Calculated properties

With HSE06, we obtain for Ca2MgTeO6 in P-1, no. 2 a cell volume of 260.2 Å³ and a number of atoms in the cell of 20.
With r²SCAN, we obtain for TiGe2NbO6 in P1, no. 1 a unit-cell volume of 300.6 Å³ and a number of atoms in the cell of 20.
With rev-vdW-DF2, we obtain for ordered SnPbS0.5Se1.5 in Pm, no. 6 a unit-cell volume of 220.8 Å³ and a number of atoms in the cell of 8.
Calculations on AgInTeSe in Pmm2, no. 25 with MACE-MPA-0 (machine-learned potential) yield a cell volume V (Z = 1) of 128.1 Å³.
Calculations on LaB12 in Fm-3m, no. 225 with PBE+D3 yield a unit-cell volume (Z = 4) of 439.1 Å³ and a volume per atom of 8.444 Å³.
With r²SCAN, we obtain for KLuW2O8 in P-3m1, no. 164 a unit cell volume (12 atoms) of 220.6 Å³.
Calculations on WC-type MoN with TPSS yield a unit cell volume of 20.39 Å³ and a number of atoms in the cell of 2.
With AM05, we obtain for ScTiNO2 in I212121, no. 24 a cell volume V of 213.2 Å³ and a number of formula units Z of 4.
Calculations on TaIr3O8 in R-3 with rev-vdW-DF2 yield a unit-cell volume (hexagonal axes) of 364.7 Å³ and a number of formula units Z of 3.
Calculations on CuScS2 in I-42d, no. 122 with PBEsol yield a conventional cell volume of 324.8 Å³ and a number of atoms in the cell of 16.
With MACE-MPA-0 (machine-learned potential), we obtain for AgCuPS4 in I-4, no. 82 a volume of the conventional unit cell of 309.0 Å³ and a number of formula units Z of 2.
Calculations on chalcopyrite CuGaSe2 in I-42d with r2SCAN+D3 yield a volume of the conventional unit cell (16 atoms) of 343.2 Å³ and a volume per atom of 21.45 Å³.
Calculations on Ba3Sn3Si2O13 in P-62m with r²SCAN yield a cell volume V of 588.4 Å³ and a number of formula units Z of 2.
Calculations on La2RuIrC4 in Pc, no. 7 with r²SCAN yield a cell volume (Z = 2) of 241.6 Å³ and a volume per atom of 15.10 Å³.
With PBEsol, we obtain for Bi4Se3O4 in Amm2, no. 38 a volume of the conventional unit cell (Z = 2) of 426.5 Å³.
Calculations on Zn2TeSe in I-42d, no. 122 with r²SCAN yield a cell volume of 408.1 Å³ and a number of formula units Z of 4.
With r²SCAN, we obtain for In11Sn4 in P42/mnm a volume of the unit cell of 814.8 Å³ and a number of atoms in the cell of 30.
With r²SCAN, we obtain for pyrite-type NiSe2 in Pa-3 a cell volume V (12 atoms) of 219.2 Å³ and a volume per atom of 18.27 Å³.
Calculations on Ti3IrSi4 in Pm, no. 6 with PBEsol yield a volume of the unit cell (8 atoms) of 113.1 Å³.
Calculations on zinc-blende SnC in F-43m with SevenNet-0 (machine-learned potential) yield a cell volume (8 atoms) of 131.5 Å³.
Calculations on HfOsP in Pnma, no. 62 with LDA yield a cell volume of 175.1 Å³ and a number of atoms in the cell of 12.
Calculations on Tl2BaPtO4 in I-4m2, no. 119 with r2SCAN+D3(BJ)-ATM yield a unit-cell volume of 279.9 Å³ and a number of formula units Z of 2.
With MACE-MPA-0 (machine-learned potential), we obtain for Sr2SnZrS2O4 in I4/m a volume of the conventional unit cell of 342.5 Å³, a number of formula units Z of 2 and a volume per atom of 17.12 Å³.
Calculations on Ce2SmY3N6 in C2/m, no. 12 with r²SCAN yield a unit cell volume (Z = 2) of 370.8 Å³ and a volume per atom of 15.45 Å³.
Calculations on TlSbPF in R3m, no. 160 with rev-vdW-DF2 yield a unit cell volume (hexagonal axes) of 285.6 Å³, a number of formula units Z of 3 and a volume per atom of 23.80 Å³.
With r2SCAN+SOC, we obtain for Ca2SrI6 in P-62m a unit cell volume of 331.5 Å³, a number of formula units Z of 1 and a volume per atom of 36.84 Å³.
Calculations on Cs3CaHg2Br9 in P-3m1, no. 164 with r2SCAN+rVV10 yield a conventional cell volume of 522.9 Å³, a number of formula units Z of 1 and a volume per atom of 34.86 Å³.
With SevenNet-0+D3(BJ) (machine-learned potential), we obtain for C16H4F6P2S2 in P-1, no. 2 a cell volume of 360.8 Å³, a number of atoms in the cell of 30 and a volume per atom of 12.03 Å³.
Calculations on FeOF in P-6m2, no. 187 with r2SCAN+U yield a cell volume V of 36.93 Å³ and a number of formula units Z of 1.
With MACE-MPA-0 (machine-learned potential), we obtain for LaAuSbBi in Pmm2, no. 25 a volume of the unit cell of 221.1 Å³, a number of atoms in the cell of 8 and a volume per atom of 27.64 Å³.
With AM05, we obtain for InAlPSb in P3m1, no. 156 a unit cell volume of 109.8 Å³ and a number of formula units Z of 1.
Calculations on Co3BGe in I4/mcm, no. 140 with PBE yield a unit cell volume of 215.0 Å³, a number of atoms in the cell of 20 and a volume per atom of 10.75 Å³.